First-principles data

| Crystal | Symmetry | Case | Theory | Result |
|---|---|---|---|---|
| AgScS2 | P3121 | no spin | r2SCAN | volume per atom 19.8 Å³/atom |
| RbOH | Cmc21 | - | r2SCAN+rVV10 | magnetic moment 0.00 μB per atom |
| BiZnSeBr3 | P3m1 | - | r2SCAN+rVV10 | volume per atom 28.3 Å³/atom |
| orthorhombic Zn2AlSbSe2 | Pmn21, orthorhombic | - | r2SCAN+rVV10 | magnetic moment 0.00 μB per atom |
| CaSnN2 | R-3m | - | PBE0@PBE | calculated lowest direct band-gap energy E_dir 2.684 eV |
| orthorhombic Ta2NbAsO10 | Amm2, orthorhombic | - | MACE-MPA-0 (machine-learned potential) | volume per atom 16.6 Å³/atom |
| orthorhombic SnIBr | Pnma, orthorhombic | - | r2SCAN+rVV10 | density 5.38 g/cc; energy relative to the most stable decomposition products 22 meV per atom; energy of cohesion 2.80 eV/atom |
| tetragonal In4SnTeBr4 | P-4m2, tetragonal | - | HSEsol | calculated bandgap energy 1.06 eV |
| orthorhombic WMoIrPt | Pmm2, orthorhombic | keeping the WMoIrCu lattice | PBEsol | resistivity ρ at 300 K 9.4 uOhm cm |
| TiS2 | P-3m1 | sheet, 3 layers | r2SCAN+rVV10 | cleaving energy 0.36 J/m² |
| orthorhombic LuSBr | Pnma, orthorhombic | - | r2SCANh | calculated bandgap energy 3.62 eV |
| monoclinic Fe2InCrSe6 | C2/m, monoclinic | - | r2SCAN | volume per atom 25.1 Å³/atom |
| cubic Ca(OH)F | P213, cubic | - | r2SCAN | volume per atom 11.5 Å³/atom |
| HfTi3N4Cl4 | Cmm2 | sheet, 1 layer | PET-OMAD-S+D3(BJ) (machine-learned potential) | cleaving energy 0.39 J/m² |
| AgRh(CO3)2 | P63/m | - | HSE06 | calculated smallest direct band-gap energy Eg,dir 3.56 eV |
| orthorhombic Cs2AuBi | Cmcm, orthorhombic | - | r2SCAN+rVV10 | highest Bi-209 NQR transition frequency 67.6 MHz |
| CaFeO3 | Pnma | - | HSE06 | calculated bandgap energy 0.31 eV |
| tetragonal Zr2HfO6 | I4/mmm, tetragonal | - | HSE06@PBE | calculated lowest direct band-gap energy E_dir 5.545 eV |
| hexagonal K2RuO4 | P-62m, hexagonal | - | r2SCAN | density 3.69 g/cc; energy of cohesion 4.24 eV/atom |
| ScGaN2 | P3m1 | +1% biaxial strain in the (0001) plane | r2SCAN | me* 0.21 m_e |
| tetragonal Ca3Mn3SnGe2 | P4/nmm, tetragonal | - | r2SCAN+rVV10 | max. atomic moment 3.95 Bohr magnetons; volume magnetization μ0M 0.00 T; E(lowest non-FM order) − E(FM) -285 meV per magnetic atom |
| rhombohedral CuMnCl3 | R-3, rhombohedral | - | r2SCAN+U+rVV10 | ΔHf -1.20 eV/atom |
| monoclinic Cs2Au2Hg | Cm, monoclinic | - | optB86b-vdW | calculated smallest direct band-gap energy Eg,dir 1.02 eV |
| cubic FeCoGaSi | F-43m, cubic | - | r2SCAN | max. atomic moment 1.18 Bohr magnetons; volume magnetization μ0M 0.00 T; magnitude of the spin polarisation of the Fermi-level density of states 0.0 %; E(lowest non-FM order) − E(FM) -87 meV per magnetic atom |